Simulation summary

When K₂NaGeOF₅ (space group I4mm) is calculated with DFT (r2SCAN), the cell volume V is 275.3 Å³ and the number of atoms in the cell is 20.
When TaNb₂TiC₄ (space group P3m1) is calculated with hybrid DFT (HSE06), the volume of the unit cell (Z = 1) is 100.0 Å³.
We ran DFT-PBEsol on HgZn₃S₃Te (space group R3m) and found that its cell volume V (hexagonal axes) is 540.5 Å³ and its number of formula units Z is 3.
When Nb₂Mo₄IrPt (space group Pm) is calculated with DFT (r2SCAN), the unit cell volume (8 atoms) is 128.0 Å³.
When Ba₂PdO₄ (space group Cmmm) is calculated with r²SCAN+D3(BJ)-ATM, the volume of the unit cell (14 atoms) is 270.2 Å³ and the volume per atom is 19.30 Å³.
When Ir₈Pt (space group I4/mmm) is calculated with SevenNet-l3i5 (machine-learned potential), the conventional cell volume is 264.6 Å³ and the number of atoms in the cell is 18.
We ran r²SCAN+rVV10 on strontium thioaluminate (space group R-3m) and found that its volume of the conventional unit cell (hexagonal axes) is 489.5 Å³ and its number of atoms in the cell is 21.
We ran DFT-PBEsol on InAl₃As₄ (space group Fmmm) and found that its unit cell volume is 619.9 Å³, its number of atoms in the cell is 32 and its volume per atom is 19.37 Å³.
When K5AuO2I2 (space group Pbam) is calculated with DFT-PBEsol, the conventional cell volume (20 atoms) is 540.0 Å³.
We ran r²SCAN+SOC on hexagonal tungsten trioxide (space group P6/mmm) and found that its volume of the unit cell (12 atoms) is 178.9 Å³.
When Rb₂CsNbO₄ (space group Aem2) is calculated with MACE-MPA-0 (machine-learned potential), the cell volume is 831.4 Å³ and the number of atoms in the cell is 32.
When Fr₂PtH₂ (space group I4/mmm) is calculated with vdW-DF2, the unit-cell volume is 304.3 Å³ and the number of atoms in the cell is 10.
When ScGeSe3 (space group R-3) is calculated with rVV10, the unit cell volume (hexagonal axes) is 766.1 Å³ and the number of formula units Z is 6.
We ran TPSS on Mg₆SiGe₂ (space group Immm) and found that its unit cell volume (Z = 2) is 391.7 Å³.
When K₂LiCu₂Cl₆ (space group C2/m) is calculated with r²SCAN+U+rVV10, the unit-cell volume (Z = 2) is 530.0 Å³ and the volume per atom is 24.09 Å³.
When Au₅AgZn₄ (space group P4/mmm) is calculated with DFT-PBEsol, the volume of the conventional unit cell is 156.1 Å³ and the number of atoms in the cell is 10.
We ran vdW-DF3-opt1 on Ba₂Sr₂Bi₂O (space group I4/mmm) and found that its unit cell volume is 477.8 Å³, its number of atoms in the cell is 14 and its volume per atom is 34.13 Å³.
We ran DFT-PBEsol on Ga₂AsBi (space group R3m) and found that its volume of the conventional unit cell (hexagonal axes) is 326.3 Å³, its number of atoms in the cell is 12 and its volume per atom is 27.20 Å³.
When Nb₆MoRu (space group Cmmm) is calculated with PET-OMat-S (machine-learned potential), the cell volume is 278.1 Å³ and the number of formula units Z is 2.
We ran MACE-MPA-0 (machine-learned potential) on Mg4CdO5 (space group I4/m) and found that its unit cell volume is 210.5 Å³ and its number of atoms in the cell is 20.
We ran DFT-PBEsol on Hf₂ZrVO₈ (space group C2/m) and found that its unit-cell volume is 244.4 Å³ and its number of atoms in the cell is 24.
We ran r²SCAN+rVV10 on Ag₂ZnCl₆ (space group P1) and found that its volume of the unit cell is 416.2 Å³ and its number of formula units Z is 2.
When CdAt₂ (space group Fdd2) is calculated with DFT (r2SCAN), the volume of the unit cell is 1115 Å³, the number of formula units Z is 8 and the volume per atom is 46.48 Å³.
We ran DFT (r2SCAN) on HfIr₅Ga₂ (space group P4/mmm) and found that its volume of the unit cell is 120.2 Å³ and its number of formula units Z is 1.